{"compound": "DyRu₂CP", "space_group": "Cmcm, no. 63", "method": "r²SCAN", "unit-cell volume (Z = 4) [Å³]": 290.0}
{"compound": "RbO₄I", "space_group": "F4̄3m, no. 216", "method": "RPBE", "volume of the conventional unit cell [Å³]": 666.4, "number of atoms in the cell": 24}
{"compound": "MnPt2Ga", "space_group": "P4/mmm", "method": "GGA-PBEsol", "remark": "not the ground state", "unit-cell volume (4 atoms) [Å³]": 57.43}
{"compound": "1T-tin diselenide", "method": "rev-vdW-DF2", "cell volume (3 atoms) [Å³]": 78.81, "volume per atom [Å³]": 26.27}
{"compound": "Mg₃La₂Co₂", "space_group": "C2/m, no. 12", "method": "r²SCAN", "volume of the conventional unit cell [Å³]": 322.4, "number of formula units Z": 2}
{"compound": "TaGeAs", "space_group": "P4/nmm, no. 129", "method": "r²SCAN", "unit cell volume (6 atoms) [Å³]": 101.6, "volume per atom [Å³]": 16.93}
{"compound": "CaAu₂Sn₂", "space_group": "P2₁/m, no. 11", "method": "r²SCAN", "unit cell volume [Å³]": 245.4, "number of atoms in the cell": 10}
{"compound": "Re2OBr4Cl2", "space_group": "C2/m", "method": "r2SCAN+rVV10", "unit cell volume [Å³]": 429.7, "number of formula units Z": 2}
{"compound": "LiSr₄B₃N₆", "space_group": "Im3̄m, no. 229", "method": "HSE", "unit cell volume [Å³]": 413.5, "number of atoms in the cell": 28, "volume per atom [Å³]": 14.77}
{"compound": "defect chalcopyrite zinc gallium selenide", "space_group": "I4̄, no. 82", "method": "GGA-PBEsol", "unit cell volume [Å³]": 329.2, "number of atoms in the cell": 14, "volume per atom [Å³]": 23.52}
{"compound": "MgMnCr4Se8", "space_group": "F-43m", "method": "GGA-PBEsol", "unit cell volume [Å³]": 1173, "number of atoms in the cell": 56}
{"compound": "Pb₃SnS₃I₂", "space_group": "P3m1, no. 156", "method": "r2SCAN+rVV10", "conventional cell volume [Å³]": 274.0, "number of atoms in the cell": 9}
{"compound": "Au₅Cu", "space_group": "Pmmm, no. 47", "method": "PET-MAD-S 1.6 (machine-learned potential)", "unit-cell volume [Å³]": 100.5, "number of formula units Z": 1, "volume per atom [Å³]": 16.76}
{"compound": "VNiGeSi", "space_group": "Pm, no. 6", "method": "GGA-PBEsol", "unit cell volume (Z = 2) [Å³]": 107.8}
{"compound": "ThRu₄As₁₀P₂", "space_group": "Pmmm, no. 47", "method": "r²SCAN", "cell volume (Z = 2) [Å³]": 605.2}
{"compound": "Ce3Pd3Bi4", "space_group": "I-43d", "method": "r2SCAN+rVV10", "cell volume V [Å³]": 1012, "number of formula units Z": 4}
{"compound": "Hf₅Mn₄Fe", "space_group": "P4/mmm, no. 123", "method": "HISS", "remark": "doubtful: it relaxed to a cell whose proportions differ from the given one's by over 8%", "cell volume V (Z = 1) [Å³]": 180.6}
{"compound": "lithium gallate", "space_group": "P6₃/mmc, no. 194", "method": "PET-MAD-S 1.6+D3(BJ) (machine-learned potential)", "volume of the unit cell (Z = 2) [Å³]": 85.00}
{"compound": "Fe₂Sb₂O₇", "space_group": "C2/m, no. 12", "method": "CHGNet 0.3.0 (machine-learned potential)", "remark": "not the ground state; doubtful: it relaxed to a cell whose proportions differ from the given one's by over 8%", "unit cell volume [Å³]": 324.1, "number of atoms in the cell": 22, "volume per atom [Å³]": 14.73}
{"compound": "Sr₂RhSbO₆", "space_group": "P2₁/c, no. 14", "method": "r2SCAN+rVV10", "cell volume V [Å³]": 249.4, "number of formula units Z": 2}
{"compound": "Ca₃Co₁₆GaO₃₂", "space_group": "P1, no. 1", "method": "r2SCAN+U", "volume of the unit cell [Å³]": 580.3, "number of formula units Z": 1, "volume per atom [Å³]": 11.16}
{"compound": "MgNi₂Al", "space_group": "P4/mmm, no. 123", "method": "SevenNet-l3i5 (machine-learned potential)", "unit cell volume [Å³]": 51.59, "number of atoms in the cell": 4, "volume per atom [Å³]": 12.90}
{"compound": "Sc2AlN3", "space_group": "Immm", "method": "r²SCAN", "unit cell volume [Å³]": 125.7, "number of formula units Z": 2, "volume per atom [Å³]": 10.48}
{"compound": "Cd₃Ti₂O₇", "space_group": "Cmc2₁, no. 36", "method": "r²SCAN", "unit cell volume (Z = 4) [Å³]": 560.6}